r2SCAN meta-GGA gives Ta9Nb7C12N6 (P-31m, no. 162) a cell volume of 389.3 Å³ and a number of formula units Z of 1.

r2SCAN meta-GGA gives TaPd (P4/nmm, no. 129) a conventional cell volume (4 atoms) of 65.56 Å³ and a volume per atom of 16.39 Å³.

DFT (PBEsol) gives L12 Ni3Ge (Pm-3m, no. 221) a unit cell volume (4 atoms) of 43.83 Å³.

DFT (PBEsol) predicts that ω-tantalum metal (P6/mmm, no. 191) has a volume of the conventional unit cell (3 atoms) of 54.19 Å³.

r2SCAN+rVV10 predicts that Tl3CeBi3Se8 (R-3m, no. 166) has a unit-cell volume (hexagonal axes) of 1399 Å³, a number of formula units Z of 3 and a volume per atom of 31.08 Å³.

PBEsol+D3(BJ) predicts that Cd3HgSe4 (P-43m, no. 215) has a volume of the unit cell of 218.2 Å³ and a number of formula units Z of 1.

PET-MAD-S 1.6 (machine-learned potential) predicts that InGaAl4N3P3 (Cm, no. 8) has a cell volume V (24 atoms) of 378.6 Å³.

r2SCAN meta-GGA predicts that Lu3ScNb4Si4 (I4mm) has a cell volume (24 atoms) of 466.3 Å³.

MACE-MPA-0 (machine-learned potential) predicts that BaCuHfO4 (I4mm, no. 107) has a unit cell volume (Z = 2) of 193.8 Å³.

r2SCAN+rVV10 gives ZnI2 (I41/acd) a unit cell volume (96 atoms) of 3494 Å³.

PET-OMat-S (machine-learned potential) predicts that CoPd4In3 (P2/m, no. 10) has a unit cell volume (8 atoms) of 134.4 Å³.

r2SCAN meta-GGA gives SnHg2Zn2Te5 (R3m) a unit-cell volume (hexagonal axes) of 1027 Å³ and a number of atoms in the cell of 30.

r2SCAN+rVV10 gives Sr2IrSi (Amm2, no. 38) a volume of the unit cell of 218.3 Å³, a number of atoms in the cell of 8 and a volume per atom of 27.29 Å³.

PET-OMat-S (machine-learned potential) gives Pb2CGe (R3m, no. 160) a cell volume (hexagonal axes) of 313.4 Å³ and a number of atoms in the cell of 12.

rev-vdW-DF2 gives MgHg2S2Se (C2, no. 5) a unit cell volume of 282.6 Å³ and a number of formula units Z of 2.

DFT (PBEsol) gives ordered In0.25Ga0.75Sb0.5As0.5 (Pm, no. 6) a conventional cell volume of 215.0 Å³ and a number of atoms in the cell of 8.